{"formula": "monoclinic Al2 Ga1 N3", "sg": "Cm", "case": "temperature: 300", "xc": "Boltzmann equation in the hybrid HSE06", "average κL at 300 K (HSE06, BTE) [W/(m K)]": 129.16, "lowest directional lattice thermal conductivity at 300 K from the Boltzmann transport equation with HSE06 [W/(m K)]": 104.59, "κL,max/κL,min at 300 K (HSE06, BTE)": 1.48, "HSE06-BTE average phonon linewidth normalized by frequency at 300 K [%]": 0.27, "HSE06 BTE fraction of phonon thermal conductivity arising from intermode tunneling at 300 K [%]": 0.10}
{"formula": "rhombohedral Al6 Ir1 O12", "sg": "R-3", "case": "temperature: 300", "xc": "Boltzmann equation in the hybrid HSE06", "remark": "without scattering by spins", "average κL at 300 K (HSE06, BTE) [W/(m K)]": 9.34, "lowest directional lattice thermal conductivity at 300 K from the Boltzmann transport equation with HSE06 [W/(m K)]": 8.98, "κL,max/κL,min at 300 K (HSE06, BTE)": 1.12}
{"formula": "HfS3", "sg": "P21/m", "case": "temperature: 300", "xc": "Boltzmann equation in the hybrid HSE06+D3", "average κL at 300 K (HSE06, BTE) [W/(m K)]": 14.08, "lowest directional lattice thermal conductivity at 300 K from the Boltzmann transport equation with HSE06 [W/(m K)]": 2.20, "κL,max/κL,min at 300 K (HSE06, BTE)": 11.91, "HSE06-BTE average phonon linewidth normalized by frequency at 300 K [%]": 0.90, "HSE06 BTE fraction of phonon thermal conductivity arising from intermode tunneling at 300 K [%]": 1.00}